Computed values

monoclinic Zn$_{6}$Se$_{3}$TeS$_{2}$ (P2, #3); MACE-MPA-0 (machine-learned potential); unit cell volume: 255.9 Å³; number of formula units Z: 1; volume per atom: 21.32 Å³
tetragonal Tl$_{2}$SnPbI$_{6}$ (P4/mmm, #123); PET-MAD-S 1.6 (machine-learned potential); unit cell volume (Z = 1): 476.7 Å³
B2 HfCo (Pm-3m, #221); HSE06; unit cell volume: 32.98 Å³; number of formula units Z: 1
tetragonal TaSiTe (P4/nmm, #129); r2SCAN+rVV10; unit cell volume (6 atoms): 125.9 Å³
rhombohedral B$_{5}$N$_{2}$P$_{2}$As (R3m, #160); MACE-MPA-0 (machine-learned potential); unit cell volume (hexagonal axes): 291.1 Å³; number of atoms in the cell: 30; volume per atom: 9.705 Å³
orthorhombic Ti$_{3}$Os (Immm, #71); GGA-PBEsol; unit cell volume: 122.5 Å³; number of formula units Z: 2; volume per atom: 15.32 Å³
tetragonal HgCdSiTe$_{4}$ (P-42$_{1}$m, #113); r2SCAN+rVV10; unit cell volume: 471.9 Å³; number of formula units Z: 2
rhombohedral La$_{2}$MoWN$_{6}$ (R3, #146); PET-OMat-S (machine-learned potential); unit cell volume (hexagonal axes): 395.6 Å³; number of formula units Z: 3; volume per atom: 13.19 Å³
trigonal Hf$_{2}$Sn$_{3}$S$_{6}$Se$_{4}$ (P3m1, #156); SCAN+rVV10; unit cell volume (15 atoms): 359.8 Å³
Cs2CdSn3Se8 (P212121); r²SCAN; unit cell volume (Z = 4): 1985 Å³
triclinic Y$_{23}$Fe$_{8}$SbO$_{48}$ (P1, #1); r2SCAN+U; unit cell volume: 1070 Å³; number of atoms in the cell: 80
Si2STeSe2 (Cm); rVV10; unit cell volume: 353.6 Å³; number of formula units Z: 2
rhombohedral La$_{2}$ZnPtO$_{6}$ (R-3, #148); HSE06; unit cell volume (hexagonal axes, 30 atoms): 373.8 Å³
tetragonal Cd$_{4}$ZnS$_{4}$Te (I-4m2, #119); r2SCAN+D3(BJ)-ATM; unit cell volume (20 atoms): 510.7 Å³
orthorhombic Si$_{2}$CSn (Fmm2, #42); PET-OMAD-S (machine-learned potential); unit cell volume: 295.5 Å³; number of atoms in the cell: 16
Ta2W3Mo4 (P-3m1); r²SCAN; unit cell volume (9 atoms): 145.3 Å³; volume per atom: 16.15 Å³
monoclinic Na$_{3}$CaMgCr$_{3}$Si$_{8}$O$_{24}$ (P2, #3); r2SCAN+U; unit cell volume (40 atoms): 425.2 Å³
tetragonal ZrTe (P4/nmm, #129); r2SCAN+D3(BJ); unit cell volume: 100.3 Å³; number of atoms in the cell: 4; volume per atom: 25.07 Å³
monoclinic Cd$_{2}$C$_{3}$ (C2/m, #12); GGA-PBEsol; unit cell volume: 146.4 Å³; number of formula units Z: 2; volume per atom: 14.64 Å³
monoclinic Mg$_{3}$Zn$_{3}$GeSe$_{8}$ (C2/m, #12); LDA; unit cell volume (Z = 2): 602.0 Å³
rhombohedral SrMn$_{2}$Sb$_{2}$O$_{8}$ (R-3, #148); PBE+U; unit cell volume (hexagonal axes): 569.4 Å³; number of atoms in the cell: 39
monoclinic Ga$_{2}$Ge$_{2}$O$_{7}$ (P2$_{1}$/c, #14); r2SCAN+rVV10; unit cell volume: 260.9 Å³; number of atoms in the cell: 22
tetragonal Li$_{2}$LaAlO$_{4}$ (I-42m, #121); LDA; unit cell volume: 173.8 Å³; number of atoms in the cell: 16
orthorhombic Ir$_{3}$AgCu$_{2}$Al$_{2}$ (Pmmm, #47); LDA; unit cell volume: 104.7 Å³; number of formula units Z: 1